Computed values

Task: estimate the r2SCAN+rVV10 result for C12H22ClNO4 (P2_1).
Answer: electron m* (∥ a) 17 m₀ and conduction-band effective mass along b 46 m₀

Task: estimate the r2SCAN+rVV10 result for C8H11N3O3S (P-1).
Answer: m_e* (10° from [100]) 6.5 m₀, conduction-band effective mass at 14° from [111] 9.0 m₀ and conduction-band effective mass at 23° from [01−1] 22 m₀

Task: estimate the r2SCAN+U result for Hf1 Mn1 O6 Y2 (P2_1/c).
Answer: m_e* (15° from [100]) 1.6 m₀, m_e* at 15° from the ab-plane normal 8.3 m₀ and conduction-band effective mass along b 33 m₀

Q: What does r2SCAN meta-GGA give for Rb2Sr(SeO3)2 (R-3m)?
A: The m_e* (∥ ab) is 1.5 m₀ and the electron mass parallel to the c-axis is 8.7 m₀.